Simulation summary

Calculations on MgZn$_2$As$_2$ (No. 164) with r2SCAN+rVV10 yield a net magnetic moment of 0.00 μB per formula unit.
Calculations on ScAg$_4$ (No. 87) with DFT-PBE yield a net moment per formula unit of 0.00 μB.
With DFT (r2SCAN), we obtain for Ta5Cr4Fe (P4/mmm) a magnetic moment of 0.00 μB/formula unit.
With r2SCAN+rVV10, we obtain for Bi$_3$O$_2$Se$_3$ (No. 139) a net moment of 0.00 μB/formula unit.
With PBEsol+SOC, we obtain for Ti$_3$RhCo$_2$ (No. 123) (remark: doubtful) a magnetic moment per formula unit of 0.77 μB.
Calculations on Zr$_2$OsTe$_2$ (No. 194) with r2SCAN+rVV10 yield a total spin moment of 0.00 μB per formula unit.
Calculations on MgCd$_2$CoO$_4$ (No. 156) with DFT (LDA) (remark: not the ground state) yield a total magnetic moment per formula unit of 3.04 μB.
With DFT-PBE, we obtain for NiAs-type MnTe (remark: not the ground state) a net moment of 4.07 μB/formula unit.
With DFT-PBE, we obtain for Tl$_3$PbBr$_5$ (No. 140) a net magnetic moment per formula unit of 0.00 μB.
With r2SCAN+U, we obtain for Sr2YFe2GaO7 (Cc) a total spin moment of 0.00 μB/formula unit.
Calculations on SrLa$_2$RuO$_6$ (No. 148) with DFT (r2SCAN) (remark: another spin order may be lower) yield a total spin moment of 2.0 μB per formula unit.
Calculations on NaAlSi3O8 (P-1) with hybrid DFT (HSE06) yield a magnetic moment of 0.00 μB/formula unit.
With DFT-PBE, we obtain for RbAlO$_2$ (No. 227) a total spin moment per formula unit of 0.00 μB.
With SCAN+rVV10, we obtain for CoPtCu$_2$ (No. 119) (remark: doubtful: the run may have ended in a false, metastable or unconverged electronic or spin state; another spin order may be lower) a magnetic moment of 2.43 μB per formula unit.
Calculations on Ti$_2$OsO$_6$ (No. 31) with r2SCAN+U yield a net moment of 0.00 μB/formula unit.
Calculations on BaNi2S3 (Cmcm) with DFT (r2SCAN) yield a total spin moment per formula unit of 0.00 μB.
Calculations on Hf$_2$CoAl$_3$ (No. 194) with hybrid DFT (HSE06) yield a net magnetic moment of 2.30 μB per formula unit.
Calculations on RaV2F6 (P-31m) with r2SCAN+U yield a magnetic moment of 0.00 μB per formula unit.
With DFT-PBEsol, we obtain for CoPtAl2 (Fm-3m) (remark: other calculations of this phase find no net moment) a magnetic moment of 1.01 μB per formula unit.
With DFT (r2SCAN), we obtain for Li$_2$Ni$_3$F$_{12}$ (No. 35) a net magnetic moment per formula unit of 0.00 μB.
Calculations on CsCd4S4Br (P3m1) with DFT (r2SCAN) yield a total spin moment per formula unit of 0.00 μB.
With r2SCAN+rVV10, we obtain for RbSbS$_2$ (No. 2) a net moment of 0.00 μB per formula unit.
Calculations on Ti$_6$Pd$_5$Ge (No. 65) with DFT (r2SCAN) yield a net magnetic moment per formula unit of 0.00 μB.
With r2SCAN+U, we obtain for Ca3Fe4V6O24 (P-1) a magnetic moment of 0.00 μB/formula unit.
Calculations on MnNbVO6 (R3) with PBE+U (remark: another spin order may be lower) yield a net moment per formula unit of 1.67 μB.
Calculations on Ta2Nb3B6 (Cmmm) with DFT (r2SCAN) yield a net moment per formula unit of 0.00 μB.
Calculations on Ni$_{15}$CuAl$_4$ (No. 123) with DFT (r2SCAN) yield a net magnetic moment of 5.64 μB/formula unit.
With DFT-PBEsol, we obtain for MnNi$_7$ (No. 166) (remark: another spin order may be lower) a magnetic moment of 2.90 μB per formula unit.
With r2SCAN+U, we obtain for HoRhO$_3$ (No. 11) (remark: 4f moments left out) a magnetic moment of 0.00 μB per formula unit.
With DFT-PBEsol, we obtain for BaPdZn (No. 129) a magnetic moment per formula unit of 0.00 μB.
With BEEF-vdW, we obtain for Hf$_4$CrN$_4$ (No. 87) a net magnetic moment of 0.16 μB/formula unit.
Calculations on Y2CuSi3 (P6/mmm) with DFT (r2SCAN) yield a magnetic moment of 0.00 μB per formula unit.